formula, space group, functional, result
corkite (PbFe3(PO4)(SO4)(OH)6), -, r²SCAN+U, average QTAIM charge of Pb 1.56 e; average QTAIM charge of Fe 2.01 e; average QTAIM charge of H 0.63 e; average QTAIM charge of P 3.87 e; average QTAIM charge of S 4.09 e; average QTAIM charge of O -1.38 e
Na4SiSe4, No. 62, r²SCAN+rVV10, average QTAIM charge of Na 0.86 e; average QTAIM charge of Si 2.21 e; average QTAIM charge of Se -1.41 e
Ti4AlSnC2, No. 187, r2SCAN meta-GGA, average QTAIM charge of Ti 1.47 e; average QTAIM charge of Al -0.83 e; average QTAIM charge of Sn -0.87 e; average QTAIM charge of C -2.09 e
Ba6CuN2, C2/m, r²SCAN+rVV10, average QTAIM charge of Ba 0.85 e; average QTAIM charge of Cu -1.40 e; average QTAIM charge of N -1.86 e
VSbF5, No. 15, r²SCAN+U, average QTAIM charge of V 1.65 e; average QTAIM charge of Sb 2.27 e; average QTAIM charge of F -0.78 e
HfTi2Mn, No. 71, r2SCAN meta-GGA, average QTAIM charge of Hf 0.64 e; average QTAIM charge of Ti 0.65 e; average QTAIM charge of Mn -1.94 e
Na4CaGe2Se6, No. 5, r²SCAN+rVV10, average QTAIM charge of Na 0.86 e; average QTAIM charge of Ca 1.50 e; average QTAIM charge of Ge 0.80 e; average QTAIM charge of Se -1.09 e
Ti4AlC2Bi, No. 187, r2SCAN meta-GGA, average QTAIM charge of Ti 1.46 e; average QTAIM charge of Al -0.81 e; average QTAIM charge of C -2.12 e; average QTAIM charge of Bi -0.78 e
HfCr2, No. 63, r2SCAN meta-GGA, average QTAIM charge of Hf 1.13 e; average QTAIM charge of Cr -0.56 e
K3Os2P3, No. 11, r2SCAN meta-GGA, average QTAIM charge of K 0.76 e; average QTAIM charge of Os -0.13 e; average QTAIM charge of P -0.67 e
Li2MgIr, No. 215, r2SCAN meta-GGA, average QTAIM charge of Li 0.84 e; average QTAIM charge of Mg 1.49 e; average QTAIM charge of Ir -3.16 e
Mo4Cr5, No. 139, r2SCAN meta-GGA, average QTAIM charge of Mo -0.21 e; average QTAIM charge of Cr 0.17 e